compound; space group; functional; cell volume [Å³]; number of formula units Z
Ba₂AgAuTe₂F₂; P4̄m2, #115; HSE06; 198.5; 1